## monoclinic Ti8NiSn2 (Cm)
r2SCAN results
site moments (Ni): -0.04 μB

## trigonal Y2Ni12P7 (P-3)
r2SCAN results
width of hyperbolic range: 0.00 eV
mean interband ε2 from 800 to 2500 nm: 37

## monoclinic ordered BeGeP0.5Sb0.5As (C2)
LDA results
remark: doubtful: the gap is so narrow that the bands may be inverted
mean electron effective mass: 0.29 electron masses

## Ti2Fe2Co2AlGa (P-4m2)
HSE06 results
formation energy: -0.29 eV per atom